DFT results

Calculations on NiCuIn4 [I4/mcm] with DFT (r2SCAN) yield a shortest Ni–In bond length of 2.70 Å and a shortest Cu–In bond length of 2.77 Å.

With DFT (r2SCAN), we obtain for CRe2Si2Th2 [No. 12] a shortest Re–C bond length of 1.94 Å, a shortest Re–Si bond length of 2.44 Å and a shortest Th–C bond length of 2.74 Å.

With DFT (r2SCAN), we obtain for C4CsKN4Ni [No. 15] a shortest C–N bond length of 1.16 Å, a shortest Ni–C bond length of 1.83 Å, a shortest K–N bond length of 2.80 Å and a shortest Cs–N bond length of 3.30 Å.

Calculations on La5N2Zn2 [No. 46] with r2SCAN+rVV10 yield a shortest La–N bond length of 2.33 Å and a shortest La–Zn bond length of 3.03 Å.

With r2SCAN+U, we obtain for Ni2FeNbO6 [R3] a shortest Nb–O bond length of 1.91 Å, a shortest Fe–O bond length of 1.93 Å and a shortest Ni–O bond length of 2.03 Å.

With r2SCAN+U, we obtain for FeNiO3 [No. 146] a shortest Fe–O bond length of 1.84 Å and a shortest Ni–O bond length of 1.98 Å.

With DFT (r2SCAN), we obtain for AgCsF6Rh [No. 149] a shortest Rh–F bond length of 1.93 Å, a shortest Ag–F bond length of 2.42 Å and a shortest Cs–F bond length of 2.99 Å.

Calculations on HgI6Ti2 [No. 12] with r2SCAN+U+rVV10 yield a shortest Ti–I bond length of 2.78 Å and a shortest Hg–I bond length of 3.64 Å.